Calculated properties

At the r²SCAN level, R-Nb2O5 (C2/m) shows a wavenumber of the lowest-lying optical phonon at the Brillouin zone centre (negative if imaginary) of 125.2 cm-1, an orientationally averaged electronic relative permittivity εr,∞ of 4.715 and a static refractive index n(0) averaged over directions of 2.171. Experiment gives Nb2O5 (B, C2/c) a refractive index of 2.64 (at 632.8 nm).
At the r2SCAN+rVV10 level, hexagonal Ru (0001) on rhombohedral InGaZnO₄ (112̄0) (remark: this method failed a lab check: work of separation) shows a work of separation W_sep of 1.76 J m⁻².
According to mBJ, rhombohedral Ag3 As1 Se3 (R3c, no. 161) (biaxially strained by -1.5% in the (0001) plane) has a theoretical band gap of 1.0 eV.
At the r2SCAN+rVV10 level, triclinic Hg1 I3 Li1 (P1, no. 1) shows a B0 of 13 GPa.
At the r²SCAN level, cubic Ir1 O1 Sc3 (Pm3̄m, no. 221) shows a Vzz at the Sc nucleus of -1.58 ×10²¹ V/m², an asymmetry parameter η of the Sc EFG tensor of 0.00, a Sc NQCC (absolute value) of 8.39 MHz, a Sc NQR frequency ν_NQR (highest line) of 1.80 MHz, a Vzz at the Ir nucleus of 0.00 ×10²¹ V/m² and a Vzz at the O nucleus of 0.00 ×10²¹ V/m².
At the HSE level, Cu2SnSe2S (Cmc21) shows a theoretical band gap of 0.6 eV.
At the r²SCAN level, cubic Pt1 Rh1 Zn2 (Fm3̄m, no. 225) shows a maximum phonon energy of 30 meV.
At the r²SCAN level, orthorhombic Pt5 Sc6 (Immm, no. 71) shows a DOS(EF) of 0.54 per eV per atom.